Calculations on CaSc4O6 (Cmcm) with r²SCAN yield an ε1 at 633 nm of -3.1 and an imaginary relative permittivity (2nk) at 633 nm of 1.8. With r²SCAN, we obtain for Cu3Se4W (P-43m) an ε1 at 633 nm of 13 and an imaginary relative permittivity (2nk) at 633 nm of 2.7. With r²SCAN, we obtain for C15 HfZn2 (Fd-3m) an ε1 at 633 nm of -5.9 and an imaginary relative permittivity (2nk) at 633 nm of 18. With r²SCAN, we obtain for Hf3RuZn2 (P4/mmm) an ε1 at 633 nm of 3.5 and an imaginary relative permittivity (2nk) at 633 nm of 31.